Calculated properties

crystal  symmetry  system  measured  functional  result
AuSi2P3  Cc  -  -  HSE06  calculated least direct gap 0.73 eV
PtSnNbS6  Cm, No. 8  2D sheet, 1 layer  -  PBE+D3(BJ)  cleavage energy 0.4 J/m2
CuNaO  I4/mmm, No. 139  -  -  r2SCAN  density 3.81 g/cm³; energy above competing phases -50 meV/atom; cohesive energy 3.71 eV/atom
YZn2Ga6P8  R-3m  -  -  r2SCAN  density 4.28 g/cm³; energy above competing phases 41 meV/atom; states at Fermi level 0.14 per eV per atom
cubic GaAs  -  +1.5% shear strain between [110] and [001]  unstrained GaAs (F-43m): band gap 1.5 eV (300 K)  HSEsol  calculated band gap 1.1 eV
TaHfCAs  P-6m2, No. 187  -  -  r2SCAN  volume 15 Å³/atom
AuCd4  P-3m1  -  -  r2SCAN  bulk modulus 49 GPa
In2NO2Cl5  Amm2, No. 38  -  -  rev-vdW-DF2  calculated band gap 2.3 eV
Na2PbF6  R-3  -  -  HSE06  calculated band gap 5.4 eV
TaTiC2  R-3m, No. 166  -  -  LAK  density of states within about 0.2 eV of the Fermi level 0.266 states/eV per atom; mean Fermi velocity 7.603 10⁵ m/s
HgSrO2  R-3m, No. 166  -  -  DD-r2SCANH with spin-orbit coupling  calculated band gap 5.1 eV
FeMoO5P  C2/c, No. 15  element: Fe  -  PBEsol+U+V  mean U by linear response 7.16 eV; mean V to the ligands by linear response 0.94 eV; d share of the valence-band top by PBEsol+U+V 50 %
AlTaCN  P3m1  -  -  optB86b-vdW  formation energy -0.6 eV/atom
BiNaF6  R-3, No. 148  -  -  r2SCAN  density 4.59 g/cm³; energy above competing phases -92 meV/atom; cohesive energy 3.42 eV/atom
Ni2ZrTbSb2(0001) slab  R3m, No. 160  -  -  PET-MAD  adsorption energy of whole CH4 by a learned potential, which relaxed the structures -0.28 eV; energy of CH4's fragments side by side by a learned potential, which relaxed the structures -0.97 eV
NbCs3F8  I-42m, No. 121  -  -  r2SCAN  largest coupling of a longitudinal thickness vibration 1.0 %; largest longitudinal piezoelectric strain coefficient 9.8 pC/N; largest longitudinal piezoelectric stress coefficient 0.18 C/m²; largest transverse coefficient e31,f of a clamped film 0.25 C/m²; largest longitudinal piezoelectric voltage coefficient 130.5 mV m/N; largest harvesting figure e31,f²/ε 0.8 GPa
FeBr2  -  2D sheet, two layers, turned 180°, Br over a deeper Br  -  rev-vdW-DF2  density of states within about 0.2 eV of the Fermi level 0.951 states/eV per atom; spin polarisation near the Fermi level -100 %; largest spin moment on one atom 3.452 μB
AlInF6  R-3, No. 148  -  -  PBE  volume 14 Å³/atom
HfTa3Al2C2  P3m1  -  -  PBEsol  density of states within about 0.2 eV of the Fermi level 0.321 states/eV per atom; shear modulus (Hill average) 128.5 GPa; Young's modulus (Hill average) 314.8 GPa; elastic constant C11 352.2 GPa; elastic constant C12 108.2 GPa; elastic constant C13 118.1 GPa
GdAuGa  Imm2  -  -  r2SCAN  bulk modulus 95 GPa
SnNiKO4  P2, No. 3  -  -  r2SCAN  density 4.57 g/cm³; energy above competing phases 22 meV/atom; cohesive energy 4.46 eV/atom
Ir2SrGe2  I4/mmm, No. 139  -  -  r2SCAN  net magnetic moment 0.0 μB/atom
Sn2CsI5  I4/mcm, No. 140  -  -  HSE06  calculated least direct gap 2.35 eV
Hf2ZrSe6  R-3  sheet, 2 layers  -  SevenNet-l3i5+D3(BJ) (machine-learned potential)  cleavage energy 0.4 J/m2
Mo6Zr2Ce  P-3m1, No. 164  -  -  PBE  volume 19 Å³/atom
CuYSi  P63/mmc, No. 194  wavelength: 633, thickness: 10  -  PBEsol  least plasma energy over polarisations 2.49 eV; ratio of the second-greatest to the greatest of the three principal plasma energies 1; reflectance at 633 nm 57 %; plasmonic quality −ε1/ε2 at 633 nm 0.60; lightness L* 70; redness a* 14
ScLaO3  P3m1, No. 156  -  ScLaO3 (Pnma): static permittivity 30 (298 K)  PBE  static dielectric constant 26
Al2RhRu  P4/mmm, No. 123  -  -  r2SCAN  calculated band gap 0.0 eV
CrRb2Cl6  Fm-3m, No. 225  -  -  r2SCAN+U+rVV10  calculated band gap 0.2 eV
Hg2BiPbF7  Cmcm, No. 63  -  -  HSE06  calculated least direct gap 3.58 eV; density 7.03 g/cm³
Ga2Ge  I4/mcm, No. 140  -  -  MACE-MPA-0 (machine-learned potential)  bulk modulus 54 GPa
Hg3Rb3Cs  P63/m, No. 176  -  -  r2SCAN  least plasma energy over polarisations 1.30 eV; share of sunlight that a flat surface absorbs 48 %; transmittance of daylight through a film 200 nm thick 0.0 %; ratio of the second-greatest to the greatest of the three principal plasma energies 0.44